First-principles data

Crystal  Space group  System  Method  Result
K8I3Br4Cl  R-3m  -  r2SCAN+rVV10  distance to the convex hull 16 meV atom⁻¹; E$_{coh}$ per atom 3.08 eV/atom; ρ 2.91 g/cm³; E$_{form}$ (SOC) -1.888 eV/atom
C8HCsN4O2  P-1  -  r2SCAN+rVV10  number of 5p electrons per cesium atom in filled states 6.0; occupied Cs 5p band center relative to the valence band maximum -6.73 eV; number of 2p electrons per carbon atom in filled states 2.3; occupied C 2p band center relative to the valence band maximum -5.79 eV; number of 2p electrons per oxygen atom in filled states 4.6; occupied O 2p band center relative to the valence band maximum -4.22 eV
calcium indium fluoride (CaInF$_{6}$)  Fm$\bar{3}$m, #225  -  DFT-r2SCAN  formation energy -2.81 eV/atom
GaMn$_{6}$SiC$_{2}$  Fm$\bar{3}$m, #225  double counting: fixed, bands: r2scan, kelvin: 600  r2SCAN+DMFT at 600 K with a fixed double counting, paramagnetic  calculated paramagnetic-phase band gap from dynamical mean-field theory 0.0 eV
PdAg$_{5}$Au$_{6}$ intermetallic  C2/m, #12  -  DFT-r2SCAN  imaginary dielectric function ε$_{2}$ (interband only) at 3 eV 6.1; imaginary dielectric function ε$_{2}$ (interband only) at 5 eV 4.6
yttrium zirconium antimonide (YZrSb)  P4/nmm, #129  -  r2SCAN+rVV10  reflectance at a wavelength of 450 nm 42 %; reflectance at a wavelength of 550 nm 39 %; reflectance at a wavelength of 633 nm 39 %; reflectance at a wavelength of 650 nm 40 %
Sm5Ir2  C2/c  (001) surface, ending in SmIr over Sm  DFT-r2SCAN  displacement of surface samarium atoms away from the middle of the slab -0.11 angstrom; displacement of surface iridium atoms away from the middle of the slab -0.31 angstrom
La$_{3}$Co$_{2}$Ga$_{4}$ intermetallic  C2/m, #12  -  DFT-r2SCAN  bulk resistivity times mean free path along the axis where the product is largest 37.1 ×10⁻¹⁶ Ω m²
MoAsP  P2/c  -  DFT-r2SCAN  formation energy -0.38 eV/atom
SiNiGe  Pnma  -  DFT-r2SCAN  ρ 6.169 g/cm³; mean nearest-neighbour distance 2.346 angstrom; unit cell dimension a 7.010 angstrom; b-axis lattice constant 3.874 angstrom; lattice parameter c 6.320 angstrom; mean distance between the nickel site and the 9 closest atoms 2.448 angstrom
YFe4B4  P42/n  -  DFT-r2SCAN  number of 4d electrons per yttrium atom in filled states 2.0; Y 4d-band center vs. E$_{F}$ (occupied states) -3.57 eV; number of 3d electrons per iron atom in filled states 6.8; Fe 3d-band center vs. E$_{F}$ (occupied states) -2.78 eV; number of 2p electrons per boron atom in filled states 2.7; B 2p-band center vs. E$_{F}$ (occupied states) -4.32 eV
NbRuAs  Pnma  -  DFT-r2SCAN  density of states at the Fermi level 0.24 per eV per atom